Calculated properties

crystal; space group; theory; unit cell volume (Z = 1) [Å³]
RuNi3Ge2; P4mm, tetragonal; DFT-r2SCAN; 75.05